At the r²SCAN+rVV10 level, RbTl2SnBr5 (Cmcm) shows a mean atomic volume of 35.3 Å³/atom. According to HSE06+D3(BJ), ZrS2 (zirconium(IV) sulfide) (R-3m, No. 166) (at 0.5 GPa) has a lowest zone-center optical phonon frequency (negative if imaginary) of 174.9 1/cm.